First-principles data

Q: What does r2SCAN+rVV10 give for BiSnI2 in No. 166?
A: The total magnetization per formula unit is 0.00 μ_B.

Task: estimate the DFT (r2SCAN) result for HfMoCo4Zn2 in P4/mmm.
Answer: net magnetic moment 0.00 μB/formula unit

Task: estimate the DFT (PBEsol) result for Ta3Ge2 in P4/mbm.
Answer: magnetic moment per formula unit 0.00 μB

Q: What does DFT (r2SCAN) give for MnCo2Ga4 in No. 123 (remark: the magnetic order is undecided)?
A: The total spin moment is 0.00 μB per formula unit.

Task: estimate the DFT (r2SCAN) result for CoNi2Mn in No. 10 (remark: another spin order may be lower).
Answer: magnetic moment 6.42 μB per formula unit

Task: estimate the DFT (PBEsol) result for Co3Pt5 in No. 123.
Answer: total magnetic moment 7.59 μB/formula unit

Task: estimate the DFT (r2SCAN) result for Ag2CdGeTe4 in No. 121.
Answer: magnetic moment 0.00 μB/formula unit

Q: What does r2SCAN+rVV10 give for CsAu2P in No. 166?
A: The net moment per formula unit is 0.00 μB.

Q: What does r2SCAN+rVV10 give for Sr2MnRePb4 in I-4m2 (remark: another spin order may be lower)?
A: The net magnetic moment is 4.23 μB per formula unit.

Task: estimate the r2SCAN+U result for CaLaMnO4 in No. 107 (remark: the magnetic order is undecided).
Answer: magnetic moment 4.00 μB/formula unit

Q: What does HSEsol give for Mg3CdS4 in No. 215?
A: The net moment is 0.00 μB/formula unit.

Task: estimate the LDA+U result for AuCuFe2O4 in P-6m2 (remark: another spin order may be lower).
Answer: magnetic moment 9.98 μB/formula unit